Compound & Space group & Case & Functional & Frequency below which phonons contribute 50% of κL in 100 nm grains [cm-1] & Frequency below which phonons contribute 90% of κL in 100 nm grains [cm-1] \\
\hline
CeCuS2 & P21/c & at 300 K & DFT-r2SCAN & 43 & 149 \\
Ba2GeP2 & P2_1/c & at 600 K & r2SCAN+rVV10 & 41 & 85 \\
RbFeSe2 & C2/c & at 300 K & r2SCAN+rVV10 & 51 & 249 \\
AgIn5S8 & P-42m & at 300 K & r2SCAN+rVV10 & 53 & 96 \\
BaNd2PdO5 & P4/mbm & at 300 K & DFT-r2SCAN & 91 & 319 \\
AlPS4 & P-42c & at 600 K & r2SCAN+rVV10 & 194 & 325 \\
Mg2TiSiN4 & Pmn21 & at 600 K & DFT-r2SCAN & 149 & 332 \\
KZn4Sb3O12 & R3 & at 300 K & DFT-r2SCAN & 58 & 171 \\
NaSr3NbO6 & R-3c & at 300 K & DFT-r2SCAN & 72 & 210 \\
InSbS & C2/m & at 600 K & r2SCAN+rVV10 & 41 & 93 \\
Ba3Mn2HfO9 & P63/mmc & at 300 K & r2SCAN+U & 72 & 291 \\
K4Y3SbSe8 & R-3m & at 600 K & r2SCAN+rVV10 & 56 & 135 \\
YAl3O6 & C2/c & at 600 K & DFT-r2SCAN & 102 & 435 \\
monoclinic KYW2O8 & - & at 300 K & DFT-r2SCAN & 65 & 344 \\
HfZr2Ni4Sb4 & I-42m & at 600 K & DFT-r2SCAN & 66 & 154 \\
Ba3ZnSb2O9 & P-3m1 & at 300 K & DFT-r2SCAN & 80 & 244 \\
Ru2ZrSn & Fm-3m & at 300 K & DFT-r2SCAN & 138 & 197 \\
KSmHP3O10 & P-1 & at 600 K & DFT-r2SCAN & 44 & 477 \\
Ba6Sc2W3O18 & R-3m & at 600 K & DFT-r2SCAN & 64 & 322 \\
PdSO4 & C2/c & at 300 K & DFT-r2SCAN & 71 & 183 \\
SrCo2V2O8 & I4_1cd & at 300 K & r2SCAN+U & 51 & 266 \\
Nd2SiO4Se & Pbcm & at 600 K & DFT-r2SCAN & 71 & 374 \\
LiMnBO3 & P-6 & at 300 K & r2SCAN+U & 95 & 226 \\
delta-Y2S3 & - & at 300 K & DFT-r2SCAN & 61 & 140 \\